DFT results

CuScO (P3) by r2SCAN -> unit cell volume 946.8 Å³, number of atoms in the cell 72, volume per atom 13.15 Å³
CsAlO2 (cesium aluminum oxide) (Fd-3m) by r2SCAN -> volume of the conventional unit cell 536.6 Å³, number of formula units Z 8, volume per atom 16.77 Å³
lonsdaleite-type Sn by GFN1-xTB (tight binding) -> unit cell volume (4 atoms) 138.1 Å³, volume per atom 34.52 Å³
ordered Sc0.625In0.375N (R-3m) by r2SCAN -> volume of the conventional unit cell (hexagonal axes, 48 atoms) 568.5 Å³, volume per atom 11.84 Å³
Na3In3Se4S2 (C2/m) by r2SCAN -> unit cell volume (Z = 2) 556.3 Å³, volume per atom 23.18 Å³
cotunnite-type MnF2 by r2SCAN+U+rVV10 -> unit cell volume (Z = 4) 127.4 Å³
CaZrO3 (P3m1) by LDA -> unit cell volume (Z = 1) 60.27 Å³, volume per atom 12.05 Å³
Y7Ga16Sb (yttrium gallium antimonide) (Cm) by r2SCAN -> cell volume 1022 Å³, number of atoms in the cell 48